DFT results

NbV2Se2S4 in #156 by DFT-HSE06 → calculated band gap 0.0 eV
Pt2Cu4Al in #160, at the lattice parameters of Ni2Cu4Al by DFT-HSE06 → calculated band gap 0.0 eV